When Sc<sub>8</sub>Pt<sub>6</sub>SnGe (scandium platinum tin germanide) (Fmm2, No. 42) is calculated with r2SCAN meta-GGA, the mean distance from Sn to its 9 nearest neighbours is 2.897 Å.